When indium gallium nitride (InGaN₂) (P3m1) is calculated with r2SCAN, the unit cell volume is 54.25 Å³ and the number of formula units Z is 1.
When the Rh-In compound RhIn₂ (Fddd) is calculated with r2SCAN, the volume of the conventional unit cell (48 atoms) is 953.3 Å³.
When GaAlN2 (R-3m) is calculated with r2SCAN, the conventional cell volume (hexagonal axes) is 211.7 Å³ and the number of atoms in the cell is 24.
When chromium manganese sulfide (CrMnS₂) (P4/mmm) is calculated with PBE, the volume of the unit cell (Z = 1) is 65.26 Å³.
When lanthanum yttrium aluminum oxide (LaYAl₂O₆) (P3̄m1) is calculated with PBE, the volume of the conventional unit cell is 128.6 Å³ and the number of atoms in the cell is 10.
When HfW2O8 (P-3m1) is calculated with rev-vdW-DF2, the unit cell volume (11 atoms) is 180.8 Å³.
We ran r2SCAN on Ag2In2SiS6 (Cc) and found that its volume of the conventional unit cell (44 atoms) is 1018 Å³.
We ran MACE-MPA-0 (machine-learned potential) on La₃P₂Se (Immm) and found that its unit cell volume (12 atoms) is 335.8 Å³.
We ran PBE+D3(BJ) on 1T-titanium(IV) selenide (P3̄m1) and found that its cell volume is 61.57 Å³ and its number of atoms in the cell is 3.
We ran AM05 on Mo₂BC (molybdenum boron carbide) (Cmcm) and found that its unit-cell volume is 161.9 Å³, its number of formula units Z is 4 and its volume per atom is 10.12 Å³.
We ran r2SCAN on the Ti-W-Mo-Co compound Ti₂WMoCo₈ (P3m1) (remark: doubtful) and found that its unit cell volume is 148.0 Å³ and its number of atoms in the cell is 12.
When Sr₃GeO₅ (P4̄3m) is calculated with BLYP, the unit cell volume is 157.7 Å³, the number of formula units Z is 1 and the volume per atom is 17.52 Å³.
When indium barium niobium oxide (InBa₂NbO₆) (P4/mmm) is calculated with r2SCAN, the cell volume V (Z = 1) is 144.7 Å³ and the volume per atom is 14.47 Å³.
When lead platinum iodide (Pb₆PtI₁₄) (P1̄) is calculated with rev-vdW-DF2, the conventional cell volume is 875.7 Å³ and the number of formula units Z is 1.
We ran MACE-MPA-0 (machine-learned potential) on magnesium mercury zinc oxide (MgHgZn₂O₄) (Cm) and found that its unit cell volume (16 atoms) is 218.8 Å³ and its volume per atom is 13.67 Å³.
When Ne (neon) (P6₃/mmc) is calculated with r²SCAN+D3(BJ) (remark: doubtful: two programs disagree under rVV10), the unit cell volume is 34.60 Å³ and the number of atoms in the cell is 2.
We ran PET-OMat-S (machine-learned potential) on SnHfO₂S (P4/mmm) and found that its unit cell volume is 87.25 Å³ and its number of atoms in the cell is 5.
We ran PET-OMat-S (machine-learned potential) on the Ni-Pt-Al compound NiPtAl (Pnma) and found that its conventional cell volume (12 atoms) is 159.8 Å³ and its volume per atom is 13.32 Å³.
When baddeleyite-type tantalum oxide nitride is calculated with r2SCAN, the cell volume V is 127.9 Å³ and the number of formula units Z is 4.
We ran r2SCAN on Ca2VO3 (Immm) and found that its unit cell volume is 148.3 Å³ and its number of atoms in the cell is 12.
We ran r²SCAN+rVV10 on Cu₂CdGeTeSe₃ (Cm) and found that its unit cell volume (Z = 2) is 385.0 Å³.
We ran PBEsol on the Au-Ag-Pb compound Au₃AgPb₄ (R3m) and found that its unit cell volume (hexagonal axes) is 562.8 Å³ and its number of atoms in the cell is 24.
We ran PBEsol on the Cu-In-Ga-Sn compound Cu₁₂InGaSn₂ (P6̄m2) and found that its unit cell volume is 213.6 Å³ and its number of formula units Z is 1.
We ran MACE-MPA-0 (machine-learned potential) on NbSi₄C₅ (R3m) and found that its unit-cell volume (hexagonal axes, Z = 3) is 341.2 Å³.
When HfZrO₄ (hafnium zirconate) (P4̄m2) is calculated with PBE, the volume of the unit cell is 68.66 Å³ and the number of atoms in the cell is 6.
We ran PBE on lutetium thorium manganese carbide (LuThMn₂C₂) (P4₂22) and found that its volume of the conventional unit cell (Z = 2) is 197.5 Å³.
When the Li-Cu-Be-Al compound LiCuBe₆Al (I4₁md) is calculated with r2SCAN, the unit cell volume (Z = 4) is 342.4 Å³ and the volume per atom is 9.510 Å³.
We ran r²SCAN+rVV10 on the Hf-Nb compound HfNb₅ (P3̄m1) and found that its cell volume is 111.1 Å³, its number of formula units Z is 1 and its volume per atom is 18.51 Å³.
When the Ag-Au-Sn compound AgAuSn (F4̄3m) is calculated with r2SCAN, the volume of the unit cell is 268.1 Å³ and the number of atoms in the cell is 12.
We ran r2SCAN on Tl2Sn2S5 (C2/c) and found that its cell volume V is 963.7 Å³ and its number of atoms in the cell is 36.
When cadmium magnesium zinc selenide (CdMgZn₂Se₄) (P3m1) is calculated with PET-OMat-S+D3(BJ) (machine-learned potential), the unit cell volume is 199.5 Å³ and the number of atoms in the cell is 8.
When ruthenium tungsten oxide (RuWO₄) (Pnc2) is calculated with r²SCAN+U, the volume of the unit cell is 126.7 Å³ and the number of atoms in the cell is 12.